First-principles data

| Crystal | Space group | Method | Result |
|---|---|---|---|
| SnSi5C6 | Pmm2 | r2SCAN meta-GGA | volume of the unit cell 133.8 Å³; number of formula units Z 1; volume per atom 11.15 Å³ |
| Li2Ga2Se3Te | C2 | SevenNet-0 (machine-learned potential) | volume of the conventional unit cell 410.3 Å³; number of formula units Z 2 |
| Co3Ni4Ir | C2/m | r2SCAN meta-GGA | cell volume (16 atoms) 179.4 Å³ |
| antiperovskite Li3SeH | - | WC | cell volume (5 atoms) 61.19 Å³ |